DFT results

Crystal & Symmetry & Functional & Result \\
\hline
NiAgRbCl$_{6}$ & No. 149 & r2SCAN+U+rVV10 & electron density of states mass 14 m_e; effective density of conduction states at 300 K 1.2e+21 per cm³; distance to the next conduction band of its spin 0.05 eV; hole mass 6.4 m_e; hole density of states mass 13 m_e; effective density of valence states at 300 K 1.1e+21 per cm³ \\
SnMgSe$_{2}$ & No. 166 & r2SCAN & electron density of states mass 1.2 m_e; effective density of conduction states at 300 K 3.1e+19 per cm³; distance to the next conduction band 1.33 eV; hole mass 0.30 m_e; hole density of states mass 0.35 m_e; effective density of valence states at 300 K 5.3e+18 per cm³ \\